Within r2SCAN+rVV10, CsVH2Cl8 (space group C2/m, monoclinic) is found to have an average QTAIM charge of Cs of 0.89 e, an average QTAIM charge of V of 2.01 e, an average QTAIM charge of H of 0.38 e and an average QTAIM charge of Cl of -0.46 e.
SiS2 (space group C2/c) was studied in HSE06, where its conduction-band effective mass equals 0.56 mₑ.
Within the RPA on formation and cohesion (on r2SCAN's orbitals), Na2SnF6 (space group P4_2/mnm, tetragonal) is found to have an E_coh (RPA) of 3.97 eV/atom.
Within r2SCAN, LiAg2InCl6 (space group R3, rhombohedral) is found to have a theoretical VBM–CBM gap of 2.64 eV.
Within r2SCAN, NbGe2 (space group I4/mmm, tetragonal) (+1.5% equibiaxial strain in (001)) is found to have a strain perpendicular to the (001) plane of -0.636 %.
NaRuO2 (space group C2/m) (double counting: following, bands: r2scan, kelvin: 600, wavelength: 633) was studied in r2SCAN+DMFT at 600 K with no U on the anions, paramagnetic, from the conductivity under 0.5 eV, where its effective plasma frequency ωp from the DMFT optical spectral weight below 0.5 eV equals 1.71 eV.
Within r2SCAN+rVV10, melt-quenched amorphous SiO2/Al2O3-doped HfO2 (9.8 mol% SiO2 and 9.3 mol% Al2O3) (remark: a learned potential made the glass) is found to have a harmonic heat capacity at 500 K of 0.374 J/(g K) and a harmonic heat capacity at 600 K of 0.388 J/(g K).
Within r2SCAN, Pr3Si6N11 (space group P4bm) is found to have a Pr RMS displacement per axis at 0 K of 0.031 Å, a Si RMS displacement per axis at 0 K of 0.038 Å and a N RMS displacement per axis at 0 K of 0.052 Å.